Calculated properties

KGaTe2 [Fdd2] by r2SCAN+rVV10 -> unit cell volume (Z = 8) 1135 Å³
V3C2 [R-3c] by BLYP -> unit cell volume (hexagonal axes) 321.0 Å³, number of formula units Z 6
MgCdHg2S4 [Pm] by HSE -> unit cell volume 200.4 Å³, number of formula units Z 1, volume per atom 25.05 Å³
Y5Mo2C7 [Cmmm] by r²SCAN -> unit cell volume (Z = 2) 409.1 Å³